Calculated properties

Compound  Space group  Method  Result
Bi2CaTeO8  Cmmm, No. 65  r²SCAN  nearest neighbours (Te–O) 1.93 Å; nearest neighbours (Bi–O) 2.15 Å; nearest neighbours (Ca–O) 2.26 Å
TiRhPd  P63/mmc  r²SCAN  nearest neighbours (Ti–Rh) 2.52 Å; nearest neighbours (Pd–Pd) 2.68 Å